Simulation summary

Formula & Symmetry & Method & Wavenumber of the most intense infrared band [cm^-1] & Intensity of the strongest IR band [km/mol] & sum of IR intensities [km/mol] & ωLO,max [cm^-1] \\
\hline
rhombohedral CuCrF6 & R-3 & r²SCAN+U and HSE06 & 534 & 1198 & 2470 & 604 \\
triclinic AgH3C5O3S & P-1 & DFT-r2SCAN & 1194 & 686 & 3086 & 3240 \\
tetragonal CaSnO2S & P4mm & DFT-r2SCAN & 334 & 1177 & 3317 & 680 \\
rhombohedral BiCuP2Se6 & R-3 & r²SCAN+rVV10 and r²SCAN & 408 & 609 & 2129 & 455 \\
AlAs3O9 & Cc & DFT-r2SCAN & 850 & 1089 & 8783 & 1040 \\
rhombohedral tellurium & R-3 & r²SCAN+rVV10 and r²SCAN & 83 & 194 & 412 & 147 \\
orthorhombic silver metagermanate & Cmc21 & DFT-r2SCAN & 717 & 516 & 2922 & 808 \\
orthorhombic Cs2KCoF6 & Immm & r²SCAN+U and HSE06 & 454 & 430 & 2026 & 531 \\
GaTaO4 & Cmmm & DFT-r2SCAN & 289 & 2349 & 7435 & 802 \\
tetragonal CaYON & P4/mmm & DFT-r2SCAN & 226 & 2876 & 5555 & 571 \\
hexagonal Tb3CuSiS7 & P63 & DFT-r2SCAN & 259 & 1302 & 4997 & 574 \\
triclinic Ag5(BF4)2F4 & P-1 & r²SCAN and HSE06 & 1056 & 1619 & 5985 & 1112 \\
monoclinic Ba3TiMo2O9 & C2 & r²SCAN+U and PBEsol+U & 258 & 6094 & 25672 & 735 \\
monoclinic RbZn(HSeO3)2Br & P2/c & DFT-r2SCAN & 3137 & 3882 & 9045 & 3188 \\
monoclinic C8H4MnO4 & P2/c & r²SCAN+rVV10 and HSE06 & 1541 & 2453 & 5619 & 3202 \\
trigonal ZrSeS & P3m1 & r²SCAN+rVV10 and r²SCAN & 123 & 1311 & 2168 & 326 \\